Simulation summary

Formula	Symmetry	System	Theory	Remark	Result
In2GaSbAs4	I-42m	-	MACE-MPA-0 (machine-learned potential)	-	lowest optical phonon at the zone centre (negative if imaginary) 43.49 cm⁻¹
pirquitasite (Ag2ZnSnS4)	I-4	pressurized to 2 GPa	hybrid DFT (HSE06)	-	lowest optical phonon at the zone centre (negative if imaginary) 33.68 cm⁻¹
Zn8Se3Te5	P3m1	-	PET-OMAD-S (machine-learned potential)	-	lowest optical phonon at the zone centre (negative if imaginary) 21.38 cm⁻¹; mean lattice thermal conductivity at 300 K 8.494 W/(m K); lattice thermal conductivity across the c axis at 300 K 9.275 W/(m K); lattice thermal conductivity along the c axis at 300 K 6.931 W/(m K); mean lattice thermal conductivity at 300 K with a single isotope of each element 8.784 W/(m K)
MnCu2Zn6	C2/m	-	DFT (PBEsol)	not the ground state	lowest optical phonon at the zone centre (negative if imaginary) 111.2 cm⁻¹
CoRuNi16	C2/m	-	MACE-MPA-0 (machine-learned potential)	-	lowest optical phonon at the zone centre (negative if imaginary) 131.4 cm⁻¹
LiRuF6	P312	under biaxial strain of +2.4% in the (0001) plane	hybrid DFT (HSE06)	-	lowest optical phonon at the zone centre (negative if imaginary) 105.1 cm⁻¹
MgZn2F6	P-31m	-	DFT (PBEsol)	-	lowest optical phonon at the zone centre (negative if imaginary) 80.05 cm⁻¹; mean electronic relative permittivity 2.408; long-wavelength refractive index (mean over directions) 1.552; birefringence (extraordinary less ordinary index) -0.049
Sc2S2Se	R-3m	-	vdW-DF-cx	-	lowest optical phonon at the zone centre (negative if imaginary) 86.71 cm⁻¹